Task: estimate the r2SCAN result for orthorhombic Cd3Se2Te [Imm2] (remark: without LO-TO splitting).
Answer: top optical phonon 183 cm⁻¹

Task: estimate the DD-RSH-CAM result for an aluminum antisite on the copper site (AlCu) in hexagonal Al2CuAgO4 [P-6m2] (remark: further charges may be stable).
Answer: transition level above valence band (+2/+1) 1.26 eV, transition level below conduction band (+2/+1) 1.85 eV, transition level above valence band (+1/0) 2.39 eV and transition level below conduction band (+1/0) 0.71 eV

Task: estimate the r²SCAN shifted to the HSE06 gap result for monoclinic Al2FrF7 [P2/m].
Answer: refractive index at long wavelengths 1.43, electronic permittivity 2.03, refractive index at 589 nm 1.43, birefringence at long wavelengths 0.021, birefringence at 589 nm 0.022 and Abbe number 110

Q: What does r2SCAN give for rhombohedral NbHf4C5 [R-3m]?
A: The mean Bader basin volume (Hf) is 11.0 Å³, the mean Bader basin volume (Nb) is 11.2 Å³ and the mean Bader basin volume (C) is 13.4 Å³.